Calculated properties

Task: estimate the r²SCAN result for PbBaO2 (P21/c, #14).
Answer: average QTAIM charge of Ba 1.54 e, average QTAIM charge of Pb 1.13 e and average QTAIM charge of O -1.34 e

Q: What does r²SCAN+rVV10 give for NpIBrF (R3m, #160)?
A: The average QTAIM charge of Np is 2.07 e, the average QTAIM charge of I is -0.59 e, the average QTAIM charge of Br is -0.66 e and the average QTAIM charge of F is -0.82 e.

Q: What does r²SCAN give for TiCa2O4 (Pnma, #62)?
A: The average QTAIM charge of Ca is 1.60 e, the average QTAIM charge of Ti is 2.18 e and the average QTAIM charge of O is -1.34 e.

Q: What does r²SCAN give for Ni10ZrLa (Pmmm, #47)?
A: The average QTAIM charge of La is 1.43 e, the average QTAIM charge of Zr is 1.77 e and the average QTAIM charge of Ni is -0.32 e.

Task: estimate the r²SCAN result for Ga2InAgLa (I-4m2, #119).
Answer: average QTAIM charge of La 1.47 e, average QTAIM charge of Ag -0.54 e, average QTAIM charge of In -0.02 e and average QTAIM charge of Ga -0.45 e

Task: estimate the r²SCAN+U result for CrBaF4 (C2/m, #12).
Answer: average QTAIM charge of Ba 1.74 e, average QTAIM charge of Cr 1.54 e and average QTAIM charge of F -0.82 e

Q: What does r²SCAN+rVV10 give for C15H6BrNO3 (P-1, #2)?
A: The average QTAIM charge of C is 0.24 e, the average QTAIM charge of H is 0.20 e, the average QTAIM charge of O is -1.18 e, the average QTAIM charge of N is -1.28 e and the average QTAIM charge of Br is -0.02 e.

Task: estimate the r²SCAN result for AuSb2O6 (P42/mnm, #136).
Answer: average QTAIM charge of Au 1.07 e, average QTAIM charge of Sb 3.05 e and average QTAIM charge of O -1.20 e

Q: What does r²SCAN give for Sr6BP5O20 (I-4c2, #120)?
A: The average QTAIM charge of Sr is 1.70 e, the average QTAIM charge of B is 2.45 e, the average QTAIM charge of P is 3.86 e and the average QTAIM charge of O is -1.60 e.

Task: estimate the r²SCAN+U result for MnIn2GaO6 (P1).
Answer: average QTAIM charge of Mn 1.83 e, average QTAIM charge of In 1.96 e, average QTAIM charge of Ga 1.99 e and average QTAIM charge of O -1.29 e

Q: What does r²SCAN give for HfCoRhSn (F-43m)?
A: The average QTAIM charge of Hf is 1.59 e, the average QTAIM charge of Co is -0.34 e, the average QTAIM charge of Rh is -1.33 e and the average QTAIM charge of Sn is 0.08 e.

Task: estimate the r²SCAN result for In2CaS4 (P4122, #91).
Answer: average QTAIM charge of Ca 1.52 e, average QTAIM charge of In 1.44 e and average QTAIM charge of S -1.10 e

Task: estimate the r²SCAN result for RuCo2HfB (P4/mmm, #123).
Answer: average QTAIM charge of Hf 1.74 e, average QTAIM charge of Co -0.28 e, average QTAIM charge of Ru -0.76 e and average QTAIM charge of B -0.43 e

Q: What does r²SCAN+rVV10 give for BaGeS2 (Pmc21, #26)?
A: The average QTAIM charge of Ba is 1.45 e, the average QTAIM charge of Ge is 0.74 e and the average QTAIM charge of S is -1.09 e.

Task: estimate the r²SCAN result for MnCr14V (Cmmm, #65).
Answer: average QTAIM charge of V 0.50 e, average QTAIM charge of Cr -0.01 e and average QTAIM charge of Mn -0.33 e

Q: What does r²SCAN give for Y2MnO2Se2 (P-4m2)?
A: The average QTAIM charge of Y is 2.16 e, the average QTAIM charge of Mn is 1.08 e, the average QTAIM charge of O is -1.42 e and the average QTAIM charge of Se is -1.28 e.